DFT results

r2SCAN run on bismuth pyrotitanate (Bi2Ti2O7) [P2_1, #4] finished: cell volume V = 563.6 Å³, number of formula units Z = 4